Simulation summary

Crystal, Symmetry, Theory, Result
BiScSe, P4/nmm, r2SCAN+rVV10, magnetic moment 0.00 μB per formula unit
MgSn2As2, I41/amd, r2SCAN+rVV10, magnetic moment per formula unit 0.00 μB
AuPuBr₄, "C2/c, No. 15", r2SCAN+rVV10, net magnetic moment 0.00 μB per formula unit
Ba₇LaO₈, "Fm-3m, No. 225", r2SCAN+rVV10, magnetic moment per formula unit 0.00 μB